Computed values

At the MACE-MPA-0 (machine-learned potential) level, BiHf2KO6 (C2/m) shows a volume of the conventional unit cell (20 atoms) of 372.1 Å³ and a volume per atom of 18.61 Å³.
At the GGA-PBEsol level, CoFe6Ni (Cmmm) shows a cell volume of 174.8 Å³, a number of formula units Z of 2 and a volume per atom of 10.92 Å³.
According to r²SCAN+rVV10, Bi2CsGa2 (I4/mmm) has a cell volume V (Z = 2) of 341.1 Å³.
According to r²SCAN, AsKSn (P6_3mc) has a cell volume (6 atoms) of 189.8 Å³.
According to MACE-MPA-0+D3(BJ) (machine-learned potential), ordered In0.25Al0.75Se (P6_3mc) has a conventional cell volume (16 atoms) of 413.5 Å³ and a volume per atom of 25.84 Å³.
At the rVV10 level, NbTe4W (P-6m2) shows a conventional cell volume (Z = 1) of 164.2 Å³.
According to r²SCAN+SOC, In2Rh (Fm-3m) has a conventional cell volume (Z = 4) of 252.6 Å³.
According to r²SCAN, CsMnS4V (I-4) has a unit-cell volume of 400.8 Å³, a number of atoms in the cell of 14 and a volume per atom of 28.63 Å³.